Calculated properties

When CoPt(001) (P4/mmm) on an YTaO4(001) (P2/c) substrate is calculated with r2SCAN+rVV10 (remark: this method failed a lab check: work of separation), the work of interfacial separation is 1.69 J m-2.